Calculated properties

At the DFT (r2SCAN) level, V5GaC2 (013) [Immm] shows a surface energy of 2.64 J/m².
At the hybrid DFT (HSE06) level, the (001) surface of TlCdBr3 [Pnma] (7.6 Å film) shows a surface energy of 0.07 J/m².
According to DFT (r2SCAN), In2TiO5 (100) [Pnma] has a surface energy of 1.01 J/m².
At the r2SCAN+rVV10 level, ZrNbMn4 (0001) [R3m] shows a surface energy of 2.36 J/m².
At the hybrid DFT (HSE06) level, Ti4InC2P (11-20) [P-6m2] (d_slab = 6.2 Å) (remark: doubtful: it includes the strain energy of another functional's geometry) shows a surface energy of 2.35 J/m².
At the RPBE level, the (116) surface of Pt2Cd [I41/amd] shows a surface energy of 0.93 J/m².
According to DFT (r2SCAN), TiGa6 (10-11) [P63/mmc] has a surface energy of 0.84 J/m².
At the DFT (r2SCAN) level, WOs (001) [Pmma] shows a surface energy of 2.62 J/m².
At the DFT (r2SCAN) level, the (11-1) surface of CsSb2F7 [C2/c] shows a surface energy of 0.13 J/m².
At the DFT (r2SCAN) level, Mg3AlN (211) [Pm-3m] shows a surface energy of 1.08 J/m².
At the DFT (r2SCAN) level, PrCrB4 (100) [Pbam] (B-terminated, with B and PrCrB beneath) shows a surface energy of 2.48 J/m².
At the r2SCAN+rVV10 level, the (010) surface of SiNOF5 [P1] (remark: may be polar) shows a surface energy of 0.32 J/m².